Simulation summary

Calculations on CsMnP2Se7 in C2 with r2SCAN+rVV10 yield a volume of the unit cell of 628.1 Å³ and a number of formula units Z of 2.
Calculations on KNbS2 in P63/mmc with LDA yield a volume of the unit cell of 150.9 Å³ and a number of formula units Z of 2.
Calculations on iron(II) molybdate in Cmcm with r2SCAN yield a volume of the unit cell of 319.8 Å³, a number of atoms in the cell of 24 and a volume per atom of 13.32 Å³.
With r2SCAN, we obtain for In4Sb2SeSn in Aem2 a volume of the unit cell of 1097 Å³, a number of formula units Z of 4 and a volume per atom of 34.28 Å³.
Calculations on GeMoPt in Pnma with HSE06 yield a volume of the unit cell of 180.5 Å³, a number of formula units Z of 4 and a volume per atom of 15.04 Å³.
With PBEsol, we obtain for NiRuScSi2 in I-4m2 a volume of the unit cell of 144.2 Å³, a number of formula units Z of 2 and a volume per atom of 14.42 Å³.
With LDA, we obtain for NiAs-type titanium monotelluride in P63/mmc a volume of the unit cell of 78.93 Å³, a number of formula units Z of 2 and a volume per atom of 19.73 Å³.
With PBEsol, we obtain for α-manganese molybdate a volume of the unit cell of 657.1 Å³ and a number of atoms in the cell of 48.
Calculations on AgLaLi2P2 in P-3m1 with r2SCAN yield a volume of the unit cell (6 atoms) of 109.4 Å³.
With r2SCAN, we obtain for B2Cu5Pt5 in F-43m a volume of the unit cell of 1188 Å³, a number of formula units Z of 8 and a volume per atom of 12.37 Å³.
With GAM, we obtain for BNi2Pd in Cmcm a volume of the unit cell of 164.2 Å³, a number of formula units Z of 4 and a volume per atom of 10.26 Å³.
With r2SCAN, we obtain for Al4Cu in Cmmm a volume of the unit cell of 161.0 Å³ and a number of formula units Z of 2.